{"formula": "HgMg3Te4", "sg": "P-43m", "xc": "hybrid DFT (HSE06)", "lowest optical phonon at the zone centre (negative if imaginary) [cm⁻¹]": 35.62}
{"formula": "RbK2ReO4", "sg": "I-4", "case": "+1.6% biaxial strain in the (001) plane", "xc": "DFT-PBEsol", "lowest optical phonon at the zone centre (negative if imaginary) [cm⁻¹]": 80.30}
{"formula": "VWRhPt", "sg": "Pmmm", "xc": "BEEF-vdW", "lowest optical phonon at the zone centre (negative if imaginary) [cm⁻¹]": 103.5}
{"formula": "PtAu2In", "sg": "I-4m2", "xc": "SevenNet-0 (machine-learned potential)", "lowest optical phonon at the zone centre (negative if imaginary) [cm⁻¹]": 50.29}